First-principles data

Q: What does r²SCAN give for the barium iron oxide Ba<sub>4</sub>Fe<sub>4</sub>O<sub>9</sub> in Fmmm?
A: The calculated band gap is 1.36 eV.

Task: estimate the DD-r²SCANH with spin-orbit coupling result for LiBeSb in P63mc.
Answer: calculated band gap 1.25 eV

Task: estimate the PBE0 result for CuMn2Sb2O6(OH)4 in P21/c.
Answer: calculated band gap 3.10 eV

Task: estimate the PBE result for the lanthanum copper palladium oxide LaCuPdO<sub>4</sub> in C2/c.
Answer: calculated band gap 0.00 eV

Task: estimate the PBE+D3(BJ) result for wurtzite MgTe.
Answer: calculated band gap 2.71 eV
When it is measured, the band gap is 3.49 eV (β, wurtzite, direct).

Task: estimate the HSE06 result for the cesium scandium antimonide Cs<sub>3</sub>Sc<sub>2</sub>Sb<sub>3</sub> in P-62m.
Answer: calculated band gap 0.99 eV

Q: What does WC give for Al in Fm-3m?
A: The calculated band gap is 0.00 eV.
In experiments on it, the band gap is 0 eV (a metal, no gap).

Q: What does GW (G₀W₀@PBEsol) give for the yttrium thallium selenide YTlSe<sub>2</sub> in R-3m?
A: The calculated band gap is 1.77 eV.

Q: What does r²SCAN give for the indium gallium phosphide In<sub>2</sub>GaP<sub>3</sub> in Imm2?
A: The calculated band gap is 1.35 eV.

Q: What does r²SCAN+rVV10 give for CsSnBSe3 in Cc?
A: The calculated band gap is 1.23 eV.

Q: What does r²SCAN give for La<sub>4</sub>BiO<sub>4</sub>Br in Imma?
A: The calculated band gap is 1.76 eV.

Q: What does HSE06 give for the zirconium tin sulfide ZrSnS<sub>4</sub> in P-3m1?
A: The calculated band gap is 1.76 eV.